Calculated properties

crystal & symmetry & case & theory & remark & result & observed \\
\hline
trigonal intermetallic Ta2Be3 & P-3m1 & (10-10) facet & DFT-r2SCAN & - & surface energy 2.79 J/m2 & - \\
monoclinic rubidium neodymium samarium telluride (Rb3Nd2SmTe6) & C2/m & - & r2SCAN+rVV10 & 4f levels left out & ΔE_hull 0.0 meV atom⁻¹; calculated density 5.24 g/cc; formation enthalpy with spin-orbit coupling -1.657 eV/atom & - \\
ScCo2Al & Fm-3m & - & DFT-r2SCAN & - & reflectance at 450 nm 48 %; reflectance at 550 nm 49 %; reflectance at 633 nm 51 %; reflectance at 650 nm 51 % & - \\
orthorhombic strontium lanthanum gallium oxide (SrLaGa3O7) & Cmm2 & - & DFT-r2SCAN & - & bulk/shear modulus ratio 2.30; v_l 5.69 km s⁻¹; transverse elastic wave velocity v_t 2.99 km s⁻¹; average elastic wave velocity v_m 3.34 km s⁻¹; Debye temperature (Θ_D) 409 K; lower limit of lattice thermal conductivity 1.1 W/(m·K) & - \\
Ta3AuN & Cmcm & - & DFT-r2SCAN & - & rigidity modulus 91.7 GPa; Young's modulus 245 GPa; Poisson's coefficient ν 0.33; calculated density 16.6 g/cc; modulus of hydrostatic compression 245 GPa; elastic anisotropy (universal index) 0.45 & - \\
trigonal mercury cadmium selenide (HgCdSe2) & P3m1 & temperature: 300 K & r2SCAN+rVV10 & - & lattice thermal conductivity κ_L in the a direction 0.95 W/(m·K); κ_lat (b axis) 0.95 W/(m·K); lattice thermal conductivity along [001] 0.66 W/(m·K) & - \\
rhombohedral aluminum chromium oxide (AlCrO3) & R-3 & - & r2SCAN+U & - & mean atomic volume 9.1 A^3/atom & - \\
sapphire (aluminum(III) oxide) & - & Si–H defect pair (Si_Al–H_i) & DFT-HSE06 & Si_Al–H_i(-2) has rearranged away from the named sites & total magnetic moment in charge state -2 0 μ_B & - \\
trigonal hafnium tungstate & P-3m1 & - & HSE06+D3(BJ) & doubtful: it includes the strain energy of another functional's geometry & formation energy from the elements -2.46 eV/atom & - \\
trigonal intermetallic Sc2Ir3In & P-3m1 & - & DFT-r2SCAN & - & imaginary part of the dielectric constant due to interband transitions at 3 eV 9.4; imaginary part of the dielectric constant due to interband transitions at 5 eV 14 & - \\
orthorhombic manganese palladium silicide (Mn2Pd8Si) & Immm & - & DFT-r2SCAN & - & net spin moment 0.00 μB/atom & - \\
orthorhombic In3AlP2Sb2 & Pmm2 & - & AM05 & doubtful: it includes the strain energy of another functional's geometry & formation energy from the elements -0.14 eV/atom & - \\
monoclinic Ru10SiGe & C2/m & - & DFT-r2SCAN & doubtful: the cell and its end members may not have kept one structure & energy of mixing ΔE_mix (reference states: Ru5Si and Ru5Ge, both in space group Cmmm) 1.741 meV atom⁻¹ & - \\
tetragonal intermetallic Y5Al3 & I4/mcm & - & DFT-r2SCAN & - & Al–Al nearest-neighbor distance 2.67 angstrom; shortest Y–Al bond length 3.11 angstrom & - \\
orthorhombic Zn2SnGeN4 & Pmn2_1 & - & r2SCAN, without spin-orbit coupling, over all directions & - & CBM effective mass 0.14 m_0 & - \\
monoclinic barium gallium selenide (Ba5Ga4Se10) & C2 & - & DFT-r2SCAN & - & mean atomic volume 30.4 A^3/atom & - \\
monoclinic (ClO2)SbF6 & P2/c & - & r2SCAN+rVV10 & - & ΔE_hull 0.0 meV atom⁻¹; E_coh per atom 3.17 eV/atom; calculated density 3.62 g/cc; formation enthalpy with spin-orbit coupling -1.654 eV/atom & - \\
zincblende aluminium nitride & - & sheared by +2.4% between the [001] and [110] axes & BEEF-vdW & - & strain energy 3.523 meV atom⁻¹; shear stress τ 4.403 GPa & - \\
green phase BaTm2CuO5 & - & - & DFT-r2SCAN & - & formation energy from the elements -3.07 eV/atom & - \\
tetragonal lanthanum chromium ruthenium phosphide (La2CrRu3P4) & P-4m2 & - & LDA+SOC & - & maximum local spin moment 2.282 μ_B; maximum on-site orbital magnetic moment (absolute value) 0.015 μ_B & - \\
orthorhombic intermetallic Ca3Zn9In2 & Immm & - & DFT-r2SCAN & - & reflectance at 450 nm 66 %; reflectance at 550 nm 68 %; reflectance at 633 nm 71 %; reflectance at 650 nm 71 % & - \\
LaMg14Al & P-6m2 & - & DFT-r2SCAN & - & hyperbolic bandwidth 0.00 eV; mean interband ε″ (800–2500 nm) 81 & - \\
D019 Mn3Ge & - & -1.5% uniaxial strain parallel to [0001] & DFT-PBEsol & without LO-TO splitting & highest optical phonon frequency at Γ 324 cm-1 & - \\
gallium mononitride & - & +1.2% uniaxial strain parallel to [1-100] & PET-MAD-S 1.6 (machine-learned potential) & - & average lattice thermal conductivity at 300 K 206.4 W/(m·K); κ_L (⊥ c, 300 K) 207.6 W/(m·K); lattice thermal conductivity parallel to c (300 K) 204.0 W/(m·K); Tr(κ_L)/3 at 300 K with zero isotopic mass variance 279.6 W/(m·K) & GaN (P63mc): thermal conductivity 2.2 W/(cm K) (n-type), thermal conductivity 2 W/(cm K) (single crystal, 1e+18 carriers per cm³, in the basal plane, 298 K, n-type, laser flash), thermal conductivity 200 W/(m K) (single crystal, 1e+18 carriers per cm³, along c, 298 K, n-type, laser flash) \\
UOsB4 & Cmmm & - & DFT-r2SCAN & - & U 6d partial density of states at the Fermi level per eV per U atom 0.18; U 5f partial density of states at the Fermi level per eV per U atom 1.72; Os 5d partial density of states at the Fermi level per eV per Os atom 0.45; B 2p partial density of states at the Fermi level per eV per B atom 0.074 & - \\
trigonal copper zirconium phosphide (Cu2ZrP2) & P-3m1 & - & DFT-HSE06 & - & electronic DOS in a window of about ±0.2 eV centered on the Fermi energy 0.087 states/eV per atom & - \\
rhombohedral yttrium magnesium vanadium sulfide (Y3Mg2VS8) & R-3m & temperature: 300 K & DFT-r2SCAN & - & percentage ratio of third-order to harmonic forces under classical thermal sampling 19; four-phonon percentage of the total scattering rate of heat-carrying phonons 7; wave-like tunneling share of κ_L in percent 5 & - \\
tetragonal intermetallic Nb4VMo5 & P4/mmm & - & DFT-r2SCAN & - & resistivity × MFP, worst axis 8.47 ×10⁻¹⁶ Ω m² & - \\
orthorhombic intermetallic Sr2Cu3Ga & Fmmm & - & DFT-r2SCAN & - & DOS at the Fermi level 0.59 per eV per atom & - \\
hexagonal GaN(11-20) on TiO2(112) (I4_1/amd) & - & - & r2SCAN+rVV10 & - & work of separation W_sep 1.98 J/m2; minimum distance across the interface d_min 1.85 angstrom; interface dipole potential step ΔV -0.856 eV & - \\
α-zirconium(II) iodide & - & electrons as charge carriers & r2SCAN+SOC & The undoped crystal's own electrons and holes change the coefficient by 10 μV/K or more up to 10¹⁸ per cm³ at 300 K, up to 10²⁰ at 600 K and up to 10²⁰ at 900 K, and the second set's often at heavier doping and lower temperature too. Those values hang on the gap, and on giving electrons and holes the same relaxation time. r2SCAN usually makes a gap too narrow & Seebeck coefficient S at T = 900 K and doping concentration 1e+18 cm⁻³ -50 μV K⁻¹; Seebeck coefficient S at T = 900 K and doping concentration 1e+19 cm⁻³ -66 μV K⁻¹; Seebeck coefficient S at T = 900 K and doping concentration 1e+20 cm⁻³ -183 μV K⁻¹; Seebeck coefficient S at T = 900 K and doping concentration 1e+21 cm⁻³ -150 μV K⁻¹ & - \\
orthorhombic Mg3FeSi2O8 & Pmc2_1 & - & r2SCAN+U & without LO-TO splitting & highest optical phonon frequency at Γ 985 cm-1 & - \\